{"formula": "BaSr(O2)2", "sg": "P4/mmm", "xc": "r2SCAN+rVV10", "V/N [Å³ per atom]": 15.1}
{"formula": "Ga2AlSbAs2", "sg": "I-4m2", "xc": "PET-OMat-S (machine-learned potential)", "V/N [Å³ per atom]": 25.7}
{"formula": "MnNiSb2", "sg": "P-3m1", "xc": "DFT-r2SCAN", "largest atomic magnetic moment [μB]": 3.86, "μ0M [T]": 0.00, "spin polarization ratio at the Fermi energy (absolute value) [%]": 0.0, "FM stabilisation energy against the most favourable competing order [meV per magnetic atom]": -41}
{"formula": "Si: silicon with 2 Sb added and 1 Si removed, in charge state +1, structure 110f7d", "xc": "PBEsol", "total energy change from the initial state [eV]": -0.02}